Calculated properties

With r2SCAN, we obtain for Ti<sub>3</sub>PdSi<sub>4</sub> in #6 a volume of the unit cell of 118.7 Å³ and a number of formula units Z of 1.

Calculations on LaTa<sub>2</sub>Co<sub>9</sub> in #166 with r2SCAN yield a volume of the conventional unit cell (hexagonal axes) of 483.5 Å³, a number of atoms in the cell of 36 and a volume per atom of 13.43 Å³.

With r2SCAN, we obtain for WSb<sub>2</sub>S in #12 a cell volume (Z = 4) of 389.1 Å³.

Calculations on Pb<sub>2</sub>Hg<sub>4</sub>Se<sub>3</sub>S<sub>3</sub> in #1 with HSE06 (remark: doubtful: it relaxed to a cell whose proportions differ from the given one's by over 8%) yield a unit cell volume (12 atoms) of 365.7 Å³ and a volume per atom of 30.48 Å³.

With SOGGA11, we obtain for Ir<sub>2</sub>GeSb in #26 a cell volume (Z = 2) of 140.9 Å³.

With r2SCAN, we obtain for Li2PbGeS4 in Cmmm a unit cell volume (16 atoms) of 301.4 Å³.

With MACE-MPA-0 (machine-learned potential), we obtain for Fe in #225 a volume of the unit cell of 41.18 Å³ and a number of atoms in the cell of 4.

Calculations on Li<sub>4</sub>PH in #88 with PET-OMat-S+D3(BJ) (machine-learned potential) yield a unit cell volume (24 atoms) of 315.7 Å³.

With OFR2, we obtain for SrMgGaGe2 in I-4m2 a cell volume V of 218.6 Å³ and a number of atoms in the cell of 10.

Calculations on SrLaAsS in R3m with r2SCAN yield a unit-cell volume (hexagonal axes) of 348.8 Å³ and a number of formula units Z of 3.

With r2SCAN, we obtain for InSbO<sub>4</sub> in #13 a unit cell volume of 145.0 Å³ and a number of atoms in the cell of 12.

With PBEsol, we obtain for Y<sub>3</sub>AlN<sub>4</sub> in #65 a cell volume (16 atoms) of 208.1 Å³.